Computed values

| formula | symmetry | case | theory | remark | zero-phonon transition energy for hole capture by the q = +1 defect [eV] | reorganisation energy λ for hole capture by a centre of charge +1 [eV] | mean energy of the phonons coupled to hole capture by a centre of charge +1 [meV] | lower bound on the Huang–Rhys factor S for hole capture in charge state +1 | crossing-point barrier for nonradiative multiphonon hole capture by the center in charge state +1 [eV] | emission maximum assuming radiative hole capture by a center of charge +1 [eV] |
|---|---|---|---|---|---|---|---|---|---|---|
| Bi2Mo3O12 | P2_1/c, #14 | missing O atom, crystallographic site 4e, x/a = 0.3, y/b = 0.03, z/c = 0.91 | r²SCAN with HSE06 band edges | further charges may be stable | 2.13 | 0.87 | 77 | 11.3 | 0.46 | 1.26 |